Formula & Symmetry & Theory & Unit-cell volume (hexagonal axes) [Å³] & Number of atoms in the cell & Volume per atom [Å³] \\
\hline
PbB2GeO6 & R-3 & MACE-MPA-0 (machine-learned potential) & 340.9 & 30 & 11.36 \\